{"compound": "Zn₃SeS₂", "space_group": "Cc, monoclinic", "method": "r2SCAN's bands fitted to HSE06's (with spin-orbit coupling)", "band gap used in the calculation (HSE06 with spin-orbit coupling) [eV]": 2.92}
{"compound": "Na₂AgP", "space_group": "Cmcm, orthorhombic", "method": "r2SCAN's bands fitted to HSE06's (with spin-orbit coupling)", "band gap used in the calculation (HSE06 with spin-orbit coupling) [eV]": 1.25}
{"compound": "FeSbSe", "space_group": "P2₁/c, monoclinic", "method": "r2SCAN's bands fitted to HSE06's (with spin-orbit coupling)", "band gap used in the calculation (HSE06 with spin-orbit coupling) [eV]": 1.14}
{"compound": "Th3Sb4", "space_group": "I-43d", "system": "temperature: 600, bands: hse06, carriers: holes, doping: 19", "method": "r2SCAN's bands fitted to HSE06's (with spin-orbit coupling)", "band gap used in the calculation (HSE06 with spin-orbit coupling) [eV]": 0.06}